Computed values

* Mg3Ga2Se6 (R3): r²SCAN+rVV10 shifted to the HSE06 gap calculated absorption threshold measured from the band-gap energy 0.28 eV, direct absorption edge (α = 10 μm⁻¹) 3.63 eV, α at 589 nm (direct transitions only) 0.00 per μm, η_max of an ideal 0.5 μm thick solar cell (direct transitions only) 10.7 %
* Mg2IrAl3 (P63/mmc): r2SCAN meta-GGA average QTAIM charge of Mg 1.60 e, average QTAIM charge of Ir -5.03 e, average QTAIM charge of Al 0.61 e
* Ca2AgPaS5 (Cmc21, orthorhombic): r²SCAN+rVV10 average volume per atom 25.0 Å3/atom
* Sc2RhGa8 (P4/mmm), neutral Sc vacancy, 33-atom cell: HSE06 hybrid DFT electronic density of states near the Fermi level (within about 0.4 eV) 0.291 states/eV per atom